Simulation summary

SevenNet-l3i5 (machine-learned potential) gives RbAgI2 in No. 164 a unit cell volume of 160.2 Å³ and a number of formula units Z of 1.